AgTaSe3 (Cmcm, #63)
functional: hybrid DFT (HSE06)
cell volume V: 428.6 Å³
number of atoms in the cell: 20

AgAuO2 (P2_1/c, #14)
functional: DFT (r2SCAN)
cell volume V (8 atoms): 115.7 Å³
volume per atom: 14.46 Å³

AlBN2 (P-4m2, #115)
functional: PET-MAD-S 1.6 (machine-learned potential)
cell volume V (8 atoms): 63.89 Å³

WC-type vanadium carbide
functional: TPSS
cell volume V: 18.60 Å³
number of atoms in the cell: 2

Hg7S4Se3 (R3m, #160)
functional: DFT-PBEsol
cell volume V (hexagonal axes): 1133 Å³
number of formula units Z: 3
volume per atom: 26.98 Å³

ordered AlSb0.25P0.75 (P-43m, #215)
functional: DFT-PBEsol
cell volume V: 179.0 Å³
number of atoms in the cell: 8

KLiTaNbO6 (R3)
functional: SevenNet-0 (machine-learned potential)
cell volume V (hexagonal axes): 386.0 Å³
number of formula units Z: 3

NbMoSi4 (P4/mmm, #123)
functional: DFT-PBEsol
cell volume V: 83.07 Å³
number of formula units Z: 1

Ba2CdAs2 (Cmc2_1, #36)
functional: HSE06+D3
cell volume V: 615.8 Å³
number of formula units Z: 4
volume per atom: 30.79 Å³

YAcN2 (Pna21)
functional: r2SCANh
cell volume V: 336.8 Å³
number of atoms in the cell: 16

W4Se7Te (Cm, #8)
functional: PET-OMat-S+D3(BJ) (machine-learned potential)
cell volume V: 494.9 Å³
number of formula units Z: 2

ordered AlIn0.5Ga1.5As2N (Cm, #8)
functional: DFT-PBEsol
cell volume V (24 atoms): 449.7 Å³

Ti7MoCo16Ge8 (Fm-3m)
functional: DFT (r2SCAN)
cell volume V (128 atoms): 1573 Å³

Mn2FeAl3 (P4/mmm, #123)
functional: PET-OMat-S (machine-learned potential)
cell volume V: 75.17 Å³
number of atoms in the cell: 6

La3Ni (Pnma, #62)
functional: PET-OMat-S (machine-learned potential)
cell volume V (Z = 4): 481.1 Å³

TlHgNO3Cl2 (P6_3/mmc, #194)
functional: SevenNet-l3i5 (machine-learned potential)
cell volume V: 355.6 Å³
number of atoms in the cell: 16
volume per atom: 22.23 Å³

Ta2Ir5RuGe4 (I4/mmm, #139)
functional: MACE-MPA-0 (machine-learned potential)
cell volume V: 354.9 Å³
number of formula units Z: 2

xenotime thulium phosphate
functional: DFT-PBEsol
cell volume V: 274.3 Å³
number of atoms in the cell: 24
volume per atom: 11.43 Å³

Ni2Nb2Si3Ge (P4mm, #99)
functional: hybrid DFT (HSE06)
cell volume V: 107.8 Å³
number of formula units Z: 1

perovskite CaNiH3
functional: DFT (r2SCAN)
cell volume V: 42.85 Å³
number of formula units Z: 1

K2MgC2O6 (R-3m, #166)
functional: MACE-MPA-0 (machine-learned potential)
cell volume V (hexagonal axes): 424.9 Å³
number of formula units Z: 3

cubic ruthenium diselenide
functional: AM05
cell volume V (12 atoms): 211.6 Å³
volume per atom: 17.63 Å³

ScCdInO4 (R3m)
functional: DFT-PBEsol
cell volume V (hexagonal axes): 285.6 Å³
number of formula units Z: 3
volume per atom: 13.60 Å³

hexagonal PtSn
functional: revTPSS
cell volume V: 79.62 Å³
number of formula units Z: 2

K2NaAlAs2 (Ibam, #72)
functional: PET-MAD-S 1.6+D3(BJ) (machine-learned potential)
cell volume V (Z = 4): 629.9 Å³
volume per atom: 26.24 Å³

Na3PbF6 (R3, #146)
functional: DFT (r2SCAN)
cell volume V (hexagonal axes): 438.9 Å³
number of atoms in the cell: 30

Mg6IrRh2 (P-3m1, #164)
functional: BEEF-vdW
cell volume V: 154.3 Å³
number of atoms in the cell: 9

CuPt-ordered InGaAs2 (R3m)
functional: MACE-MPA-0 (machine-learned potential)
cell volume V (hexagonal axes, 12 atoms): 321.9 Å³

cadmium metaborate (C2/c, #15)
functional: DFT (r2SCAN)
cell volume V (Z = 4): 296.5 Å³

MgMnRu2 (R-3m, #166)
functional: DFT-PBEsol
cell volume V (hexagonal axes): 160.0 Å³
number of atoms in the cell: 12

CeY3Ru3 (R3m, #160)
functional: DFT (r2SCAN)
cell volume V (hexagonal axes): 460.1 Å³
number of formula units Z: 3
volume per atom: 21.91 Å³

AlSn3C3N (Pm, #6)
functional: DFT (LDA)
cell volume V (8 atoms): 112.8 Å³